Calculated properties

| Crystal | Space group | Method | Remark | Result |
|---|---|---|---|---|
| Ga4SeS3 | Cm, No. 8 | PBEsol+D3(BJ) | - | volume of the unit cell 336.4 Å³; number of formula units Z 2 |
| ordered W0.75Mo0.25O3 | P4mm, No. 99 | PET-OMat-S (machine-learned potential) | - | unit-cell volume (16 atoms) 229.1 Å³; volume per atom 14.32 Å³ |
| ordered Be2Hf0.25Zr0.75 | Fmmm, No. 69 | PBEsol | - | cell volume (48 atoms) 633.7 Å³; volume per atom 13.20 Å³ |
| Ir4Ni | I4/m | PET-OMat-S (machine-learned potential) | - | unit cell volume 138.5 Å³; number of formula units Z 2 |
| ordered Ge0.125Si0.875C | F-43m, No. 216 | r²SCAN | - | unit cell volume (64 atoms) 673.2 Å³ |
| RbBr2 | I4/mmm, No. 139 | r²SCAN | - | unit cell volume 487.1 Å³; number of atoms in the cell 12 |
| Pd2Sb2TeSe | P21 | PET-MAD-S 1.6 (machine-learned potential) | - | volume of the unit cell (12 atoms) 276.0 Å³; volume per atom 23.00 Å³ |
| AlHf2SiGe | Cm, No. 8 | SOGGA | - | conventional cell volume 167.6 Å³; number of atoms in the cell 10 |
| ZnAs | Pbca | PET-OMat-S (machine-learned potential) | - | unit-cell volume (16 atoms) 322.1 Å³; volume per atom 20.13 Å³ |
| C7Ge4Si | P3m1, No. 156 | HSE06 | - | unit-cell volume (12 atoms) 133.5 Å³ |
| YKS2 | R-3m, No. 166 | r²SCAN | - | volume of the conventional unit cell (hexagonal axes, Z = 3) 310.6 Å³; volume per atom 25.88 Å³ |
| C9H16O3 | P2_1, No. 4 | r2SCAN+rVV10 | - | cell volume 445.2 Å³; number of atoms in the cell 56 |
| L10 NiFe | P4/mmm | r²SCAN | not the ground state | cell volume (2 atoms) 22.34 Å³ |
| SnGe4C | C2 | PBEsol | - | unit cell volume (Z = 4) 447.4 Å³ |
| Ga4Al3NP6 | R3m | GFN1-xTB (tight binding) | - | unit-cell volume (hexagonal axes, 42 atoms) 870.7 Å³ |
| Ta5Co | Cmmm | r²SCAN | - | cell volume V (12 atoms) 202.3 Å³; volume per atom 16.86 Å³ |